Calculated properties

We ran PBE on TbPd2Zn (Fm-3m) and found that its unit-cell volume (Z = 4) is 292.6 Å³.

We ran r²SCAN+rVV10 on CsCuTe3 (C2/c) and found that its cell volume (Z = 4) is 699.6 Å³.

When VNb2Si2C5 (P3m1) is calculated with PBEsol, the unit cell volume (Z = 1) is 119.2 Å³.

When Hf4AgZn (P4/mmm) is calculated with r2SCAN, the volume of the unit cell is 119.9 Å³ and the number of atoms in the cell is 6.

We ran PBEsol on Cu3Se2 (P-421m) and found that its cell volume is 168.6 Å³ and its number of atoms in the cell is 10.

We ran r2SCAN on Ta4RuC3 (P-6m2) and found that its unit cell volume (Z = 1) is 100.5 Å³ and its volume per atom is 12.56 Å³.

When Hf12TiN7 (R-3) is calculated with r2SCAN, the conventional cell volume (hexagonal axes, 60 atoms) is 890.4 Å³.

We ran r2SCAN on Ni2PtCu4Al3 (P3m1) and found that its unit cell volume is 138.4 Å³ and its number of formula units Z is 1.